With r²SCAN, we obtain for ordered Mg₀.₅Zn₀.₅O (Pna2₁, No. 33) a calculated non-polar reference's band gap of 2.13 eV.